Compound & Space group & Method & Unit cell volume (8 atoms) [Å³] \\
\hline
In1 Pd6 Po1 & P4/mmm & r2SCAN & 134.5 \\